Computed values

When Ta6Nb5 in C2/m is calculated with r²SCAN, the volume-specific absorption cross-section σ_abs/V of a small sphere in H₂O (400–700 nm) is 16 μm²/μm³ and the volume-specific absorption cross-section σ_abs/V of a small sphere in H₂O (700–1350 nm) is 4.1 μm²/μm³.

We ran r2SCAN+rVV10 on Ba2Se5Ti in No. 14 and found that its convex hull distance ΔE_hull is 0.0 meV atom⁻¹, its E_coh is 4.62 eV/atom and its mass per unit volume is 5.19 g/cc.

When O2PbSn in No. 31 (2/2 SL) is calculated with r2SCAN+rVV10, the mean bond length at the Pb site for 3-fold coordination is 2.272 Å.

When the C2RuU2(001) surface in No. 139 (12.3 Å thin film) is calculated with r²SCAN, the density of states N(E) averaged over approximately EF ± 0.2 eV is 0.757 states/eV per atom and the maximum spin magnetic moment on a single atom is 1.120 μB.

When MgFeScO4 in Imma (at 300 K) is calculated with r2SCAN+U, the lattice contribution to the thermal conductivity is 25 W/m-K, the κL (isotopically pure) is 25 W/m-K, the lattice thermal conductivity at a grain size of 100 nm is 12 W/m-K, the lattice heat diffusivity is 8.8 mm²/s, the heat capacity at constant volume (Cv) is 2.80 MJ/(m³ K) and the specific-heat-weighted anharmonic phonon linewidth in percent of frequency is 0.98.

We ran r²SCAN on AsCu2SbSr2 in No. 187 and found that its n(Cu 3d) per atom summed over filled states is 9.8, its centre of gravity of the occupied Cu 3d states with respect to the Fermi energy is -3.46 eV, its n(Sb 5s) per atom summed over filled states is 1.7, its centre of gravity of the occupied Sb 5s states with respect to the Fermi energy is -10.11 eV, its n(Sb 5p) per atom summed over filled states is 4.7 and its centre of gravity of the occupied Sb 5p states with respect to the Fermi energy is -3.08 eV.

We ran r2SCAN+rVV10 on cubic VH2 (111)/orthorhombic Ni2Si (100) and found that its work of separation is 2.67 J/m2, its minimum distance across the interface d_min is 1.58 Å and its contact potential difference (CPD) is -0.09 eV.

We ran r²SCAN on IrGe in Pnma and found that its volume-specific absorption cross-section σ_abs/V of a small sphere in H₂O (400–700 nm) is 12 μm²/μm³ and its volume-specific absorption cross-section σ_abs/V of a small sphere in H₂O (700–1350 nm) is 7.4 μm²/μm³.

When AgAlSSe in No. 24 is calculated with r²SCAN, the electron–LO-phonon coupling constant αe is 0.511, the electron polaron binding energy is 18 meV, the electron polaron effective mass is 0.23 m₀, the Fröhlich electron-phonon coupling parameter for holes is 1.17, the h⁺ polaron binding energy is 42 meV and the hole polaron effective mass is 1.4 m₀.

When the point defect N_{Se} in kesterite AgCuSe4SnZn is calculated with r2SCAN+rVV10 with HSE06 band edges, the charge-state transition level (0/-) referenced to the VBM is 0.03 eV and the charge-state transition level (0/-) under the CBM is 0.76 eV.

As measured, Ni2B (tetragonal, I4/mcm) has a formation enthalpy of -63.8 kJ/mol (298 K). When Ni2B (dinickel boride) in No. 189 is calculated with N12, the formation enthalpy is -0.38 eV/atom.

We ran HSE06 on CoF2·2H2O in No. 2 and found that its theoretical minimum direct energy gap is 5.13 eV.

When LaPd4Au in Cmmm is calculated with HSE12s+SOC, the average volume per atom is 19.0 Å^3/atom.

When Ta4ReWMnCr in Pmm2 (3 + 3 superlattice) is calculated with r²SCAN, the density of states N(E) averaged over approximately EF ± 0.4 eV is 0.567 states/eV per atom.

We ran r²SCAN on the (Sn_{In} + W_{In}) complex in bixbyite indium oxide and found that its charge-state transition level (4+/3+) referenced to the VBM is 1.50 eV.

When AlC3Hf4 in No. 194 is calculated with r²SCAN, the transport spin polarization (negative if minority spins dominate) is 0.00 %, the smallest principal value of the plasma frequency tensor is 1.90 eV, the largest principal plasma frequency is 3.90 eV, the ρ0λ is 27.2 10⁻¹⁶ Ω m², the ρλ along the best axis is 20.5 10⁻¹⁶ Ω m² and the ρ × λ (worst-case axis) is 79.5 10⁻¹⁶ Ω m².

When Ta5B2P in I4/mcm is calculated with r²SCAN, the G is 184 GPa and the E-modulus is 450 GPa.

We ran r²SCAN on Bi4ZnO9 in P2/c and found that its electron effective mass at 12° from the normal to the bc plane is 0.77 m₀, its effective electron mass in the b direction is 1.5 m₀ and its me* at 12° from c is 4.1 m₀.

When Cu6SnMoSe4S4 in Imm2 is calculated with PBEsol (remark: without LO-TO splitting), the highest-frequency Γ mode without LO–TO splitting is 429 cm^-1.

We ran r2SCAN+rVV10 on CaLa2I6 in C2/m and found that its convex hull distance ΔE_hull is 28 meV atom⁻¹, its E_coh is 3.85 eV/atom, its mass per unit volume is 4.87 g/cc and its ΔHf (incl. SOC) is -1.675 eV/atom.

We ran HSE06 on the (110) facet of lithiowodginite (LiO8Ta3) (outermost layer O, subsurface O, from the bulk band edges) and found that its surface ionization potential is 10.18 eV.

We ran r2SCAN+rVV10 on CuIn5S4Se4 in No. 111 (at a temperature of 300 K) and found that its median mean free path Λ of thermal energy carriers is 54 nm, its median group speed of heat-conducting phonon modes is 1.7 km/s and its median lifetime of the phonons responsible for heat conduction is 29 ps.

When BiBrCa4Te2 in No. 139 (pressure: 1.5 GPa) is calculated with PBEsol, the minimum optical phonon frequency ω_min at the Γ point (imaginary modes negative) is 48.51 cm^-1.

We ran r2SCAN+rVV10 on TaN (11-20) (P-62m)/cubic TiC (100) and found that its minimum distance across the interface d_min is 1.42 Å.

When YCrIrO6 in P-31c is calculated with r2SCAN+U, the square root of the c-axis mean-square displacement (MSD) of Y at 298 K is 0.065 Å, the u_rms,⊥c(Y, 298 K) is 0.078 Å, the square root of the c-axis mean-square displacement (MSD) of Cr at 298 K is 0.071 Å, the u_rms,⊥c(Cr, 298 K) is 0.062 Å, the square root of the c-axis mean-square displacement (MSD) of Ir at 298 K is 0.064 Å and the u_rms,⊥c(Ir, 298 K) is 0.055 Å.

When yuanjiangite (AuSn) is calculated with PBEsol + SOC, the RMS Fermi speed is 1.12 ×10⁶ m/s, the electron–phonon coupling-weighted log-average phonon energy ħω_log is 6.9 meV, the Allen–Dynes root-mean-square phonon frequency ω2 is 9.1 meV, the product λ⟨ω²⟩ of electron-phonon coupling strength and mean-square phonon energy is 41 meV², the phonon energy ħω where cumulative λ(ω) reaches λ/2 is 5.9 meV and the high-energy cut-off of the phonon spectrum is 22 meV.

When n-type carriers in AlCu2InSSe3 in No. 1 is calculated with r2SCAN + SOC (remark: The undoped crystal's own electrons and holes change the coefficient by 10 μV/K or more up to 10¹⁸ per cm³ at 900 K, and the second set's often at heavier doping and lower temperature too. Those values hang on the gap, and on giving electrons and holes the same relaxation time. r2SCAN usually makes a gap too narrow. HSE06 gives these bands a gap of 1.55 eV), the S at carrier concentration 1e+18 cm⁻³ and T = 300 K is -239 μV/K, the S at carrier concentration 1e+19 cm⁻³ and T = 300 K is -87 μV/K and the S at carrier concentration 1e+20 cm⁻³ and T = 300 K is -26 μV/K.

We ran r2SCAN with HSE06 band edges on interstitial As in beta-Si3N4 in P63/m (in the growth that favours it most) (remark: further charges may be stable) and found that its formation energy (EF = Eg/2) is 6.32 eV.

When Mg3Sc2Zn2 in No. 65 is calculated with r²SCAN, the electric field gradient Vzz at Sc is -2.42 ×10²¹ V/m², the ηQ(Sc) is 0.40, the Sc quadrupolar coupling constant CQ (absolute value) is 12.9 MHz, the highest NQR transition frequency for Sc is 2.71 MHz, the electric field gradient Vzz at Zn is 4.99 ×10²¹ V/m² and the ηQ(Zn) is 0.60.

When the Au2Ga2ScZr(0001) surface in No. 187 (outermost layer a half-occupied layer of Sc, subsurface Au) is calculated with r²SCAN, the γ_surf is 1.38 J/m2.

We ran r2SCAN with HSE06 band edges on Si on B's site in AgBO2 in Cc (in equilibrium with the phases into which the crystal would decompose) and found that its defect formation energy at the valence band maximum (q = +1) is 2.78 eV, its defect formation energy at the valence band maximum (q = 0) is 3.52 eV and its defect formation energy at the valence band maximum (q = -1) is 4.71 eV.

When F9RbV3 in No. 191 is calculated with r2SCAN+U, the reflectance at 450 nm is 4 %, the reflectance at 550 nm is 3 %, the reflectance at 633 nm is 2 % and the reflectance at 650 nm is 2 %.